We ran r2SCAN+SOC on holes in Sr5Mo2N7 (P-1) (remark: The undoped crystal's own electrons and holes change the coefficient by 10 μV/K or more up to 10¹⁸ per cm³ at 900 K, and the second set's often at heavier doping and lower temperature too. Those values hang on the gap, and on giving electrons and holes the same relaxation time. r2SCAN usually makes a gap too narrow. HSE06 gives these bands a gap of 2.09 eV; The holes are so heavy that they may hop rather than move in bands, which the calculation assumes) and found that its Seebeck coefficient at 300 K (doping 1e+18 per cm³) is 669 μV/K, its Seebeck coefficient at 300 K (doping 1e+19 per cm³) is 470 μV/K, its Seebeck coefficient at 300 K (doping 1e+20 per cm³) is 272 μV/K and its Seebeck coefficient at 300 K (doping 1e+21 per cm³) is 65 μV/K.

We ran r2SCAN+SOC on holes in YScO3 (Imma) and found that its Seebeck coefficient at 300 K (doping 1e+18 per cm³) is 532 μV/K, its Seebeck coefficient at 300 K (doping 1e+19 per cm³) is 335 μV/K, its Seebeck coefficient at 300 K (doping 1e+20 per cm³) is 155 μV/K and its Seebeck coefficient at 300 K (doping 1e+21 per cm³) is 49 μV/K.

We ran r2SCAN+SOC on electrons in Zr3Pd4Bi2Sb2 (I-42m) (remark: The undoped crystal's own electrons and holes change the coefficient by 10 μV/K or more up to 10¹⁸ per cm³ at 600 K and up to 10¹⁹ at 900 K, and the second set's often at heavier doping and lower temperature too. Those values hang on the gap, and on giving electrons and holes the same relaxation time. HSE06 gives these bands a gap of 0.78 eV) and found that its Seebeck coefficient at 300 K (doping 1e+18 per cm³) is -506 μV/K, its Seebeck coefficient at 300 K (doping 1e+19 per cm³) is -316 μV/K, its Seebeck coefficient at 300 K (doping 1e+20 per cm³) is -168 μV/K and its Seebeck coefficient at 300 K (doping 1e+21 per cm³) is -59 μV/K.

When electrons as charge carriers in Mg2BaLi2Ge2 (R-3m, No. 166) is calculated with r2SCAN+SOC (remark: The undoped crystal's own electrons and holes change the coefficient by 10 μV/K or more up to 10²⁰ per cm³ at 300 K, up to 10²⁰ at 600 K and up to 10²⁰ at 900 K, and the second set's often at heavier doping and lower temperature too. Those values hang on the overlap, and on giving electrons and holes the same relaxation time. r2SCAN can close a real gap. HSE06 gives these bands no gap), the Seebeck coefficient at 300 K (doping 1e+18 per cm³) is -34 μV/K, the Seebeck coefficient at 300 K (doping 1e+19 per cm³) is -38 μV/K, the Seebeck coefficient at 300 K (doping 1e+20 per cm³) is -60 μV/K and the Seebeck coefficient at 300 K (doping 1e+21 per cm³) is -28 μV/K.

When electrons as charge carriers in LaSbO4 (P21/c, No. 14) is calculated with HSE06+SOC, the Seebeck coefficient at 300 K (doping 1e+18 per cm³) is -406 μV/K, the Seebeck coefficient at 300 K (doping 1e+19 per cm³) is -215 μV/K and the Seebeck coefficient at 300 K (doping 1e+20 per cm³) is -71 μV/K.

When electrons as charge carriers in AlGeSe (R-3m, No. 166) is calculated with HSE06+SOC, the Seebeck coefficient at 300 K (doping 1e+18 per cm³) is -552 μV/K, the Seebeck coefficient at 300 K (doping 1e+19 per cm³) is -355 μV/K, the Seebeck coefficient at 300 K (doping 1e+20 per cm³) is -167 μV/K and the Seebeck coefficient at 300 K (doping 1e+21 per cm³) is -45 μV/K.

We ran HSE06+SOC on electrons in SiAsS (P-1) and found that its Seebeck coefficient at 300 K (doping 1e+18 per cm³) is -517 μV/K, its Seebeck coefficient at 300 K (doping 1e+19 per cm³) is -321 μV/K, its Seebeck coefficient at 300 K (doping 1e+20 per cm³) is -140 μV/K and its Seebeck coefficient at 300 K (doping 1e+21 per cm³) is -36 μV/K.

We ran HSE06+SOC on electrons as charge carriers in SnTi4O10 (P-1, No. 2) and found that its Seebeck coefficient at 300 K (doping 1e+18 per cm³) is -562 μV/K, its Seebeck coefficient at 300 K (doping 1e+19 per cm³) is -366 μV/K, its Seebeck coefficient at 300 K (doping 1e+20 per cm³) is -185 μV/K and its Seebeck coefficient at 300 K (doping 1e+21 per cm³) is -75 μV/K.